Simulation summary

We ran PBE on NaLi2 in Fd-3m and found that its ρ is 0.78 g/cc, its energy relative to the most stable decomposition products is 38 meV/atom, its energy of cohesion is 1.39 eV/atom and its electronic density of states at the Fermi level N(EF) is 0.48 per eV per atom. We ran r²SCAN on defect pyrochlore CsW2O6 and found that its ρ is 7.18 g/cc, its energy relative to the most stable decomposition products is 28 meV/atom, its energy of cohesion is 6.09 eV/atom and its electronic density of states at the Fermi level N(EF) is 0.49 per eV per atom. When NbSeBr in P-1 is calculated with r²SCAN, the ρ is 5.46 g/cc, the energy relative to the most stable decomposition products is 27 meV/atom and the energy of cohesion is 4.50 eV/atom. We ran r²SCAN+rVV10 on BaSiN2 in Cmce and found that its ρ is 5.33 g/cc, its energy relative to the most stable decomposition products is -134 meV/atom and its energy of cohesion is 5.61 eV/atom. When Cs2PoO3 in P-3 is calculated with r²SCAN, the ρ is 5.36 g/cc, the energy relative to the most stable decomposition products is -69 meV/atom and the energy of cohesion is 3.43 eV/atom. We ran r²SCAN on ScTc in Pmma and found that its ρ is 6.92 g/cc, its energy of cohesion is 5.17 eV/atom and its electronic density of states at the Fermi level N(EF) is 1.21 per eV per atom. When Cs3AuF6 in I4/m is calculated with r²SCAN+rVV10, the ρ is 5.41 g/cc, the energy relative to the most stable decomposition products is 18 meV/atom and the energy of cohesion is 3.49 eV/atom. We ran r²SCAN+U on FeO (ferrous oxide) in P21/m and found that its ρ is 5.06 g/cc and its energy relative to the most stable decomposition products is 47 meV/atom. Experimentally, FeO (wüstite, NaCl type, Fm-3m) has a density of 5.7 g/cm³ (iron-deficient Fe1-xO). When BaGe6 in Cmcm is calculated with r²SCAN, the ρ is 5.89 g/cc, the energy relative to the most stable decomposition products is 91 meV/atom, the energy of cohesion is 3.80 eV/atom and the electronic density of states at the Fermi level N(EF) is 0.31 per eV per atom. We ran r²SCAN+rVV10 on ordered SnSe0.5S0.5 in Pmn21 and found that its ρ is 5.59 g/cc and its energy of cohesion is 3.67 eV/atom. We ran r²SCAN on LuSi2 (lutetium disilicide) in Cmcm and found that its ρ is 6.92 g/cc, its energy relative to the most stable decomposition products is 75 meV/atom, its energy of cohesion is 5.05 eV/atom and its electronic density of states at the Fermi level N(EF) is 0.37 per eV per atom. In experiments on LuSi2 (phase not stated), the density is 7.8 g/cm³ (X-ray). When CaNi2As2 in I4/mmm is calculated with r²SCAN+rVV10, the ρ is 6.33 g/cc, the energy of cohesion is 4.37 eV/atom and the electronic density of states at the Fermi level N(EF) is 0.452 per eV per atom. We ran r²SCAN on CaRh5Ge3 in Cmcm and found that its ρ is 8.37 g/cc, its energy of cohesion is 5.08 eV/atom and its electronic density of states at the Fermi level N(EF) is 0.82 per eV per atom. We ran r²SCAN on Cs2Hf2TaF15 in P4/m and found that its ρ is 3.71 g/cc, its energy relative to the most stable decomposition products is 124 meV/atom and its energy of cohesion is 5.43 eV/atom. We ran r²SCAN+U on LaNiO2 in C2/m and found that its ρ is 5.26 g/cc. We ran r²SCAN on Sc3Ni2Al4 in P-6 and found that its ρ is 4.01 g/cc, its energy of cohesion is 4.60 eV/atom and its electronic density of states at the Fermi level N(EF) is 0.30 per eV per atom. When P8S19 in P1 is calculated with r²SCAN+D4, the ρ is 2.09 g/cc and the energy relative to the most stable decomposition products is 4 meV/atom. We ran r²SCAN+rVV10 on RbHSe (rubidium hydrogen selenide) in P21/m and found that its ρ is 3.25 g/cc and its energy of cohesion is 2.78 eV/atom. When Ba2PdH4 in Pnma is calculated with r²SCAN, the ρ is 5.40 g/cc, the energy relative to the most stable decomposition products is -18 meV/atom and the energy of cohesion is 3.13 eV/atom. We ran PBE on MgAu2In in Fm-3m and found that its ρ is 11.46 g/cc, its energy relative to the most stable decomposition products is 35 meV/atom, its energy of cohesion is 2.86 eV/atom and its electronic density of states at the Fermi level N(EF) is 0.28 per eV per atom. We ran r²SCAN on Li2CuGa in P4/nmm and found that its ρ is 4.44 g/cc, its energy relative to the most stable decomposition products is 15 meV/atom, its energy of cohesion is 2.71 eV/atom and its electronic density of states at the Fermi level N(EF) is 0.28 per eV per atom. When Li2CdSb in Fm-3m is calculated with r²SCAN, the ρ is 5.32 g/cc, the energy relative to the most stable decomposition products is 110 meV/atom, the energy of cohesion is 2.13 eV/atom and the electronic density of states at the Fermi level N(EF) is 0.24 per eV per atom. We ran r²SCAN+U on NaWF6 in C2/m and found that its ρ is 4.00 g/cc and its energy relative to the most stable decomposition products is -33 meV/atom. We ran r²SCAN+rVV10 on SrEuBr2F2 in P4mm and found that its ρ is 5.70 g/cc, its energy relative to the most stable decomposition products is 0 meV/atom and its energy of cohesion is 4.89 eV/atom.